Q: What does DFT (r2SCAN) give for the (11-21) surface of Ti3NbAl2 (P-3m1)?
A: The surface energy is 2.33 J/m².

Q: What does DFT (r2SCAN) give for the (010) surface of Ba3SrRu2O9 (C2/c)?
A: The surface energy is 0.91 J/m².

Task: estimate the r²SCAN+U result for the (010) surface plane of Ag2ZnMnO4 (P2/c).
Answer: surface energy 0.88 J/m²

Q: What does DFT (r2SCAN) give for the (15-2) surface plane of Sn3WO6 (C2/c)?
A: The surface energy is 0.09 J/m².